Compound	Symmetry	Case	Theory	Remark	Result
SiSe2	P21/c	N on Se's site, site 4e at 0.42 0.17 0.4	r2SCAN+rVV10 with HSE06 band edges	further charges may be stable	unpaired-electron count n_unp at a net charge of 0 1; unpaired-electron count n_unp at a net charge of -1 0.00
AlMo4	I4/m, No. 87	-	r²SCAN	-	G-modulus 114 GPa; modulus of elasticity in tension 294 GPa; Poisson ratio (ν) 0.29; calculated density 8.85 g/cm3; hydrostatic bulk modulus 233 GPa; universal elastic anisotropy index 0.05